## RbCuCoSe3 (P21/m)
r2SCAN results
energy above hull: 54 meV/atom
cohesive energy: 3.39 eV/atom
states at Fermi level: 0.50 per eV per atom
unenhanced Sommerfeld coefficient: 7.14 mJ/(mol K²)
density: 5.41 g/cm³

## ZrNbGaC (P-6m2, no. 187)
PBEsol+DMFT results
electronic heat capacity coefficient γ: 3.300 mJ/(mol K²)

## Mn2PdN (R-3m)
r2SCAN results
energy above hull: 71 meV/atom
cohesive energy: 4.33 eV/atom
states at Fermi level: 0.28 per eV per atom
unenhanced Sommerfeld coefficient: 2.60 mJ/(mol K²)
density: 7.83 g/cm³

## ordered Mg1.5Zn0.5Sn (Ibam, no. 72)
r2SCAN results
energy above hull: 102 meV/atom
cohesive energy: 2.29 eV/atom
states at Fermi level: 0.28 per eV per atom
unenhanced Sommerfeld coefficient: 1.98 mJ/(mol K²)
density: 4.58 g/cm³
formation energy with spin-orbit coupling: -0.103 eV/atom

## C6H8CdN10O2 (Fdd2, no. 43)
r2SCAN+rVV10 results
vibrational entropy (50 K): 43 J/(mol K)
vibrational entropy (100 K): 119 J/(mol K)
vibrational entropy (200 K): 246 J/(mol K)
vibrational entropy (298 K): 346 J/(mol K)
vibrational entropy (600 K): 597 J/(mol K)
vibrational entropy (1000 K): 850 J/(mol K)

## ScHf3Al8 (P3m1, no. 156)
r2SCAN results
energy above hull: 9 meV/atom
cohesive energy: 4.83 eV/atom
states at Fermi level: 0.41 per eV per atom
unenhanced Sommerfeld coefficient: 11.5 mJ/(mol K²)
density: 6.38 g/cm³
formation energy with spin-orbit coupling: -0.508 eV/atom

## PtGa
r2SCAN results
volume change on forming from the elements: -13.7 %
heat of formation: -130.4 kJ/mol
energy above competing phases: -11.0 kJ/mol
Young's modulus: 168 GPa
bulk modulus: 191 GPa
shear modulus: 62 GPa

## TaNbW6 (P4/mmm)
r2SCAN results
energy above hull: 3 meV/atom
cohesive energy: 7.85 eV/atom
states at Fermi level: 0.39 per eV per atom
unenhanced Sommerfeld coefficient: 7.28 mJ/(mol K²)
density: 17.52 g/cm³
formation energy with spin-orbit coupling: -0.071 eV/atom

## Co2NbSi (P63/mmc, no. 194)
PET-MAD, harmonic, on a structure that the potential relaxed and DFT didn't results
ratio of the lowest phonon gap's upper edge to its lower (1 if there is no gap) by a learned potential: 1.27
zero-point energy by a learned potential: 43.7 meV per atom
vibrational entropy at 298 K by a learned potential: 100.8 J/(mol K)

## Sc2GaTe (Cmcm, no. 63)
r2SCAN results
energy above hull: 3 meV/atom
cohesive energy: 4.31 eV/atom
states at Fermi level: 0.69 per eV per atom
unenhanced Sommerfeld coefficient: 6.48 mJ/(mol K²)
density: 5.28 g/cm³
formation energy with spin-orbit coupling: -1.019 eV/atom

## Rh5Al2Si (Pbam)
r2SCAN results
energy above hull: 0.0 meV/atom
cohesive energy: 5.76 eV/atom
states at Fermi level: 0.37 per eV per atom
unenhanced Sommerfeld coefficient: 7.04 mJ/(mol K²)
density: 9.34 g/cm³

## amorphous Al51Si49 oxynitride with 37% N
r2SCAN+rVV10 results
remark: a learned potential made the glass
vibrational entropy at 300 K: 1.47 k_B per atom
zero-point energy: 100 meV/atom

## double perovskite Sr2NdTaO6
r2SCAN results
isochoric heat capacity (50 K): 47 J/(mol K)
isochoric heat capacity (100 K): 107 J/(mol K)
isochoric heat capacity (200 K): 175 J/(mol K)
isochoric heat capacity (298 K): 206 J/(mol K)
isochoric heat capacity (600 K): 236 J/(mol K)
isochoric heat capacity (1000 K): 244 J/(mol K)

## Zr6GeTe2 (P-62m, no. 189)
r2SCAN results
energy above hull: 38 meV/atom
cohesive energy: 5.45 eV/atom
states at Fermi level: 0.70 per eV per atom
unenhanced Sommerfeld coefficient: 14.76 mJ/(mol K²)
density: 7.42 g/cm³
formation energy with spin-orbit coupling: -0.721 eV/atom

## CoRhAs2 (Pmc21)
PBEsol+DMFT results
electronic heat capacity coefficient γ: 4.960 mJ/(mol K²)

## La2Ni4ZnAl3 (P-4m2, no. 115)
PBEsol+DMFT results
electronic heat capacity coefficient γ: 21.27 mJ/(mol K²)